First-principles data

Formula & Space group & System & Functional & Remark & Result \\
\hline
Li$_{2}$W$_{2}$O$_{7}$ & P$\bar{1}$, #2 & N$_{O}$, Wyckoff position 2i (0.05, 0.11, 0.63) & r2SCAN with HSE06 band edges & - & number of unpaired spins in charge state +3 0.00; number of unpaired spins in charge state +2 1; number of unpaired spins in charge state +1 0.00; number of unpaired spins in charge state 0 1; number of unpaired spins in charge state -1 0.00 \\
CuTiPSe5 & P-1 & Cu on Ti's site, site 2i at 0.23 0.5 0.5 & r2SCAN+rVV10 with HSE06 band edges & further charges may be stable & number of unpaired spins in charge state -2 1 \\
GeSeS & P21/c & S vacancy & r2SCAN+rVV10 with HSE06 band edges & - & number of unpaired spins in charge state +2 0.00; number of unpaired spins in charge state 0 0.00; number of unpaired spins in charge state -1 1; number of unpaired spins in charge state -2 0.00 \\
NaY(PO$_{4}$)F & C2/m, #12 & Mg$_{Na}$ & r2SCAN with HSE06 band edges & - & number of unpaired spins in charge state +1 0.00; number of unpaired spins in charge state 0 1; number of unpaired spins in charge state -1 0.00 \\
stannite Cu2CdSnSe4 & I-42m & Mn on Sn's site & r2SCAN with HSE06 band edges & further charges may be stable & number of unpaired spins in charge state 0 3; number of unpaired spins in charge state -1 4; number of unpaired spins in charge state -2 5 \\
KNa$_{2}$P$_{3}$O$_{9}$ & P$\bar{1}$, #2 & C$_{O}$, Wyckoff position 2i (0.15, 0.87, 0.35) & r2SCAN with HSE06 band edges & - & number of unpaired spins in charge state +2 0.00; number of unpaired spins in charge state +1 1; number of unpaired spins in charge state 0 0.00; number of unpaired spins in charge state -1 1; number of unpaired spins in charge state -2 0.00 \\
ilmenite-type ZnTiO3 & R-3 & O vacancy & r2SCAN with HSE06 band edges & further charges may be stable & number of unpaired spins in charge state +2 0.00; number of unpaired spins in charge state 0 0.00; number of unpaired spins in charge state -1 1 \\
TlI-type SnS & - & Sn$_{S}$ & r2SCAN+rVV10 with HSE06 band edges & further charges may be stable; By its imaginary polar vibration the perfect crystal would distort at 0 K, and these numbers are for the undistorted form & number of unpaired spins in charge state +4 0.00; number of unpaired spins in charge state +2 0.00; number of unpaired spins in charge state 0 0.00; number of unpaired spins in charge state -1 1; number of unpaired spins in charge state -2 0.00 \\